DFT results

NbP in P-6m2, hexagonal | r2SCAN | highest phonon frequency ω_max: 394 cm⁻¹ | centroid of the phonon DOS: 271 cm⁻¹ | Debye temperature from the mean lattice vibrational frequency: 521 K | largest frequency gap in the phonon band structure: 21 cm⁻¹ | ZPVE: 50.5 meV atom⁻¹ | specific heat at constant volume at 298 K: 0.346 kJ/(kg K)
chalcopyrite P2SiZn in I-42d, tetragonal | r2SCAN+D3 | E_f: -0.40 eV per atom [measured: formation enthalpy = -123.9 kJ/mol]
Ba10LaSr in I4/mmm, tetragonal | PBEsol+SOC | theoretical electronic band gap: 0.00 eV
Ca3AsCl3 in Pm-3m, Dy on Ca's site, in the growth that favours it most | r2SCAN+rVV10 with HSE06 band edges (remark: further charges may be stable) | formation energy at the VBM for charge state +1: -1.03 eV | formation energy at the VBM for charge state -1: 3.91 eV
BeSe2Zn in P3m1, trigonal | r2SCAN | E_f: -0.85 eV per atom
NaTlS3 in Cm, (111) surface | r2SCAN+rVV10 | γ_surf: 0.33 J/m²
CoIrLa in Imma, orthorhombic, at 20 GPa | PBEsol+DMFT | largest long-lived d-shell local moment in the paramagnetic state: 0.340 Bohr magnetons | highest instantaneous on-site magnetic moment of the d electrons: 1.487 Bohr magnetons | m*/m_band: 1.438
GeNiTi in Pnma, orthorhombic, +1% uniaxial strain along [010] | r2SCAN | wavenumber of the lowest-lying optical phonon at the Brillouin zone centre (negative if imaginary): 107.5 cm⁻¹